First-principles data

We ran RPA+ on r2SCAN's orbitals on vacancy-mediated N diffusion on the O sublattice in bixbyite Sc2O3 (q = -1) (remark: this method missed its lab check) and found that its migration barrier (in all three dimensions) is 3.01 eV.
We ran HSE on interstitial B (B_{i}) diffusion in rutile SnO2 (P42/mnm) (q = +3) and found that its migration barrier (along [0 0 1]) is 1.02 eV.
We ran r²SCAN on interstitial Mo (Mo_{i}) diffusion in β-Ga2O3 (C2/m) (q = +4, unpaired electrons: 2) (remark: r2SCAN's barrier changed by +0.31 eV from the smaller supercell to the larger, so it may not be converged in the cell's size; In r2SCAN a form with the displaced host atom further from the guest, or the host further rearranged, lies up to 0.3 eV below the lowest compact form) and found that its migration barrier (along [0 0 1]) is 1.30 eV.
When vacancy-mediated N diffusion on the O sublattice in bixbyite Y2O3 (Ia-3) (q = +1) is calculated with HSE, the migration barrier (in all three dimensions) is 1.40 eV and the top of the highest hop in which the guest moves is 1.24 eV.
When Zr migration by the interstitial mechanism in Al2O3 (R-3c) (corundum, charge +4) is calculated with r²SCAN (remark: 2 of the search's elastic bands or relaxations gave no result, which could hide a lower path), the migration barrier (in all three dimensions) is 4.26 eV.
When interstitial H (H_{i}) diffusion in α-quartz GeO2 (q = +1) is calculated with HSE (remark: this method missed its lab check), the migration barrier (in all three dimensions) is 0.31 eV.
We ran HSE on interstitial Hf (Hf_{i}) diffusion in ZnTe (q = +2) (remark: this method missed its lab check) and found that its migration barrier (in all three dimensions) is 0.89 eV.
When As vacancy migration in Sr3Al2As4 (C2/c) (ion charge: -3, path: the easiest) is calculated with HSE06 on a learned potential's paths, the migration barrier is 0.90 eV.
We ran r2SCAN on a learned potential's paths on N vacancy migration in Ti2AlN (P63/mmc) (path: the easiest) and found that its migration barrier is 3.62 eV.
We ran RPA+ on HSE06's orbitals on interstitial vanadium diffusion in monoclinic ZrO2 (q = +2, unpaired electrons: 3) (remark: this method missed its lab check) and found that its migration barrier (along [1 0 1]) is 2.51 eV.
We ran r2SCAN+rVV10 on a learned potential's paths on interstitial Ag (Ag_{i}) diffusion in AgZnGaSe3 (Cm) (ion charge: 1, path: the easiest) and found that its migration barrier is 0.02 eV.
We ran r²SCAN on V migration by the interstitial mechanism in SiO2 (P3221) (α-quartz, charge +2, unpaired electrons: 3) and found that its migration barrier (along [0 0 1]) is 0.46 eV and its upper bound on the migration barrier (in all three dimensions) is 1.52 eV.
When interstitial K (K_{i}) diffusion in Ge (q = +1) is calculated with RPA+ on HSE06's orbitals (remark: The program warned of gap_may_close), the migration barrier (in all three dimensions) is 1.40 eV.
We ran RPA+ on r2SCAN's orbitals on interstitial Ga (Ga_{i}) diffusion in zinc blende BN (q = +1) (remark: this method missed its lab check) and found that its migration barrier (in all three dimensions) is 5.53 eV.
We ran RPA+ on HSE06's orbitals on interstitial Sn (Sn_{i}) diffusion in InP (q = 0) and found that its migration barrier (in all three dimensions) is 0.79 eV.
When interstitial Ca (Ca_{i}) diffusion in diamond-cubic C (q = +2, unpaired electrons: 2) is calculated with RPA+ on HSE06's orbitals (remark: In r2SCAN a form with the displaced host atom further from the guest, or the host further rearranged, lies up to 0.6 eV below the lowest compact form; If the spin changes on the way, to 0 unpaired electrons, the barrier in r2SCAN could be as low as 2.29 eV, or lower if opposite spins part; If the spin changes on the way, to 0 unpaired electrons, the barrier in HSE06 could be as low as 2.50 eV, or lower if opposite spins part; r2SCAN's value in the smaller cell, where this and the later corrections are taken, differs from the larger cell's by 0.33 eV; HSE06's own value at that k-point differs by 0.35 eV from that with the cell's usual sampling, so the defect's levels disperse or its state differs), the migration barrier (in all three dimensions) is 2.74 eV.